Simulation summary

Within r²SCAN, NbNiAl (Amm2, orthorhombic) is found to have an rms Fermi velocity of 1.93 10⁵ m/s, an ωp,a of 1.74 eV, an ωp (E ∥ b) of 2.64 eV and a plasma frequency for light polarized along c of 2.45 eV.
Within r²SCAN, D8m Cr5Si3 is found to have an rms Fermi velocity of 1.25 10⁵ m/s, an ωp,a of 1.03 eV, an ωp (E ∥ b) of 1.03 eV and a plasma frequency for light polarized along c of 1.90 eV.
Li2BaBiF6 (Fm-3m, cubic) was studied in r²SCAN, where its rms Fermi velocity equals 4.86 10⁵ m/s, its ωp,a equals 2.31 eV, its ωp (E ∥ b) equals 2.31 eV and its plasma frequency for light polarized along c equals 2.31 eV.